We ran r²SCAN+rVV10 on a Zn(0001) (P6₃/mmc)/TlBiTe₂(0001) (R3̄m) junction (remark: this method failed a lab check: work of separation) and found that its interface separation energy is 0.37 J/m^2. When a CoSn₂(110) (I4/mcm)/HfZrO₄(110) (P1̄) [baddeleyite (110)] junction is calculated with r²SCAN+rVV10 (remark: this method failed a lab check: work of separation), the interface separation energy is 0.97 J/m^2. We ran r²SCAN+rVV10 on Fm-3m TbN(100) on Fm-3m KF(100) and found that its interface separation energy is 0.348 J/m^2, its smallest cross-interface atomic separation is 2.50 Å and its interface dipole (ID) is 1.87 eV. We ran r²SCAN+rVV10 on a PbTe(110) (Fm3̄m)/Y₂SiO₅(201̄) (C2/c) junction, fit 4 and found that its interface separation energy is 0.741 J/m^2, its smallest cross-interface atomic separation is 2.33 Å and its interface dipole (ID) is 0.787 eV. When a SrZnF₄(001) (I4₁/a)/PbSb₂O₆(101̄2) (P3̄1m) junction is calculated with r²SCAN+rVV10, the interface separation energy is 1.09 J/m^2, the smallest cross-interface atomic separation is 2.04 Å and the interface dipole (ID) is -0.822 eV. We ran r²SCAN+rVV10 on a Pd₃Sn(111) (Pm3̄m)/Li₂O(111) (Fm3̄m) junction (remark: this method failed a lab check: work of separation) and found that its interface separation energy is 0.63 J/m^2. We ran r²SCAN+rVV10 on a V₂AlC(0001) (P6₃/mmc)/MoSi₂(110) (I4/mmm) junction and found that its interface separation energy is 4.98 J/m^2, its smallest cross-interface atomic separation is 2.40 Å and its contact potential across the interface is 0.654 eV. When a CaMg₂Sb₂(101̄1) (P3̄m1)/WSe₂(0001) (P6₃/mmc) junction is calculated with r²SCAN+rVV10, the interface separation energy is 0.320 J/m^2, the smallest cross-interface atomic separation is 2.86 Å and the interface dipole (ID) is -0.0219 eV. When a KZnF₃(100) (Pm3̄m)/CaZrO₃(010) (Pnma) junction is calculated with r²SCAN+rVV10, the interface separation energy is 2.22 J/m^2, the smallest cross-interface atomic separation is 1.92 Å and the interface dipole (ID) is 0.835 eV. When a Ta₃I₇(110) (Cmce)/HfS₂(0001) (P3̄m1) junction is calculated with r²SCAN+rVV10, the interface separation energy is 0.102 J/m^2, the smallest cross-interface atomic separation is 3.37 Å and the interface dipole (ID) is -0.237 eV. We ran r²SCAN+rVV10 on Os(0001) on top of LiTaO₃(101̄0) (remark: this method failed a lab check: a work of adhesion's change between two substrates) and found that its work of interfacial separation per unit area is 1.38 J/m^2, its metal–substrate work of adhesion Wa (not exceeding 2σ_metal) is 1.38 J/m^2 and its contact angle θ is 128 deg. We ran r²SCAN+rVV10 on a NdMg₂(111) (Fd3̄m)/GaN(0001)A (P6₃mc) junction, fit 2 (remark: this method failed a lab check: work of separation) and found that its interface separation energy is 3.60 J/m^2. When a Ni₂Ge(101) (Pnma)/Cu₂GeTe₃(010) (Imm2) junction is calculated with r²SCAN+rVV10, the interface separation energy is 1.25 J/m^2, the smallest cross-interface atomic separation is 2.33 Å and the contact potential across the interface is 0.288 eV. We ran r²SCAN+rVV10 on a ThP(100) (Fm3̄m)/YCu₅(0001) (P6/mmm) junction and found that its interface separation energy is 2.25 J/m^2, its smallest cross-interface atomic separation is 2.25 Å and its contact potential across the interface is -1.75 eV. We ran r²SCAN+rVV10 on a Ba₃P₄(010) (Fdd2)/NaErS₂(0001) (R3̄m) junction and found that its interface separation energy is 0.705 J/m^2, its smallest cross-interface atomic separation is 2.73 Å and its interface dipole (ID) is 0.982 eV. When a HfN(100) (Fm3̄m)/AuZn(100) (Pm3̄m) junction is calculated with r²SCAN+rVV10, the interface separation energy is 2.43 J/m^2, the smallest cross-interface atomic separation is 2.85 Å and the contact potential across the interface is -2.74 eV. When a RbAlF₄(100) (P4/mbm)/RbNdO₂(0001) (R3̄m) junction is calculated with r²SCAN+rVV10, the interface separation energy is 0.423 J/m^2, the smallest cross-interface atomic separation is 2.72 Å and the interface dipole (ID) is 1.87 eV. We ran r²SCAN+rVV10 on a Pt(111) (Fm3̄m)/PbO(100) (Pbcm) junction (remark: this method failed a lab check: work of separation) and found that its interface separation energy is 1.18 J/m^2. We ran r²SCAN+rVV10 on Sb(0001) on top of La₂SiO₅(100) (remark: this method failed a lab check: a work of adhesion's change between two substrates) and found that its work of interfacial separation per unit area is 0.40 J/m^2 and its metal–substrate work of adhesion Wa (not exceeding 2σ_metal) is 0.40 J/m^2. When P4132 Ta3Al2C(100) on Im-3m Mo(100) is calculated with r²SCAN+rVV10, the interface separation energy is 5.91 J/m^2, the smallest cross-interface atomic separation is 2.01 Å and the contact potential across the interface is 0.424 eV. We ran r²SCAN+rVV10 on RuAl(110) on top of GaN(101̄0) (remark: this method failed its lab check) and found that its work of interfacial separation per unit area is 2.33 J/m^2, its metal–substrate work of adhesion Wa (not exceeding 2σ_metal) is 2.33 J/m^2 and its contact angle θ is 98 deg. We ran r²SCAN+rVV10 on a CoPt(001) (P4/mmm)/MoO₃(100) (Pnma) junction (remark: this method failed a lab check: work of separation) and found that its interface separation energy is 1.74 J/m^2. When a Zr₉S₂(101) (I4₁/amd)/Ag(110) (Fm3̄m) junction is calculated with r²SCAN+rVV10, the interface separation energy is 2.75 J/m^2, the smallest cross-interface atomic separation is 2.67 Å and the contact potential across the interface is -0.83 eV. We ran r²SCAN+rVV10 on an In(110) (I4/mmm)/PbBr₂(100) (Pnma) junction (remark: this method failed a lab check: work of separation) and found that its interface separation energy is 0.303 J/m^2. We ran r²SCAN+rVV10 on a GeTe(110) (Fm3̄m)/BaTiO₃(100) (P4mm) junction, fit 4 and found that its interface separation energy is 0.803 J/m^2, its smallest cross-interface atomic separation is 1.89 Å and its interface dipole (ID) is 0.193 eV. When P63/mmc PtSn(10-10) on Pnma LaScO3(100) is calculated with r²SCAN+rVV10 (remark: this method failed a lab check: work of separation), the interface separation energy is 1.05 J/m^2. When Pm-3m TbHg(110) on F-43m GaP(110) is calculated with r²SCAN+rVV10 (remark: this method failed a lab check: work of separation), the interface separation energy is 2.12 J/m^2. When a CoSi₂(111) (Fm3̄m)/CaO₂H₂(0001) (P3̄m1) junction is calculated with r²SCAN+rVV10 (remark: this method failed a lab check: work of separation), the interface separation energy is 0.37 J/m^2. We ran r²SCAN+rVV10 on a ZrGeO₄(001) (I4₁/a)/Pb₃O₄(100) (Pbam) junction and found that its interface separation energy is 0.79 J/m^2, its smallest cross-interface atomic separation is 2.09 Å and its interface dipole (ID) is 0.96 eV. We ran r²SCAN+rVV10 on a CaO(100) (Fm3̄m)/SrO₂(001) (I4/mmm) junction, fit 2 and found that its interface separation energy is 0.452 J/m^2, its smallest cross-interface atomic separation is 2.48 Å and its interface dipole (ID) is -0.139 eV. We ran r²SCAN+rVV10 on F-43m GaP(110) on F-43m BAs(110) and found that its interface separation energy is 1.37 J/m^2, its smallest cross-interface atomic separation is 1.97 Å and its interface dipole (ID) is -0.40 eV. When Pm-3m TaIr3(100) on P4/nmm TmOI(001) is calculated with r²SCAN+rVV10 (remark: this method failed a lab check: work of separation), the interface separation energy is 0.75 J/m^2.